formula, space group, functional, result
Ti-Mn-Rh-Al compound TiMnRhAl, "I-4m2, No. 119", DFT-r2SCAN, antiferromagnetic-to-paramagnetic transition temperature 449 K; T_MFA 585 K; ΘCW -660 K; bandwidth of spin-wave excitations 109 meV; maximum magnon velocity 42 km/s
Pd-Zn-Al compound PdZn2Al, "P4/mmm, No. 123", DFT-r2SCAN, reflectance at 450 nm 60 %; reflectance at 550 nm 67 %; reflectance at 633 nm 69 %; reflectance at 650 nm 69 %